Calculated properties

Ca2PdSi2 in #12 / r2SCAN / unit cell volume (20 atoms): 416.8 Å³ / volume per atom: 20.84 Å³
A15 Cr3Si / PET-OMAD-S (machine-learned potential) / conventional cell volume (8 atoms): 89.03 Å³ / volume per atom: 11.13 Å³
Cs2Ag2TiSe4 in C222 / r2SCAN / unit cell volume (18 atoms): 560.8 Å³
La6CuZn5 in #71 / r2SCAN / volume of the unit cell (24 atoms): 625.9 Å³ / volume per atom: 26.08 Å³